DFT results

With r2SCAN meta-GGA, we obtain for PtHoSi [No. 62] a ΔSC (no 4f moments) of 0.15 meV, a superconducting gap spread without 4f moments of 54 %, a λL (no 4f moments) of 57 nm, a superconducting coherence length without 4f magnetic moments of 540 nm, an electronic specific heat coefficient γ including electron-phonon enhancement of 4.2 mJ/(K² mol of formula units) and a total density of states at EF (spin up + spin down) of 0.39 per eV per atom.